DFT results

According to r2SCAN, BaPd2P2 (P4/mmm) has a mass density of 6.54 g/cm3, a cohesive energy of the solid of 4.31 eV atom⁻¹ and a N(EF) of 0.20 per eV per atom. According to r2SCAN+U, NiRhO3 (R-3) has a mass density of 6.88 g/cm3, an energy relative to competing phases of 78 meV atom⁻¹ and a N(EF) of 0.59 per eV per atom. According to r2SCAN, CrIrAl2 (Fm-3m) has a mass density of 9.01 g/cm3. According to r2SCAN, Ba6Sr3Ca2 (C2/m) has a mass density of 2.92 g/cm3.